First-principles data

HSE06 hybrid DFT predicts that Co incorporated on the Al site (Co_Al) in glassy La20Al20O60 (mean over sites) (remark: this method failed its lab check; a learned potential made the glass) has an effective correlation energy U_eff at q = 0 of 1.40 eV and an effective correlation energy U_eff at q = -1 of 2.45 eV.
HSE06 hybrid DFT predicts that Mo on Si's site in amorphous Si2N2O (mean over sites) (remark: this method failed its lab check in oxides; a learned potential made the glass) has an effective correlation energy U_eff at q = +1 of 1.24 eV and an effective correlation energy U_eff at q = 0 of 1.66 eV.